Simulation summary

With r²SCAN, we obtain for the (10-2) surface of Zn2(BO3)(OH) [P21] (ending in ZnO over Zn) a surface energy of 0.58 J/m².